First-principles data

AM05 predicts that B35 FeGe has a spin moment of Fe of 1.39 μB. When it is measured, the ordered moment is 1.7 μB (hexagonal, for Fe, neutron diffraction).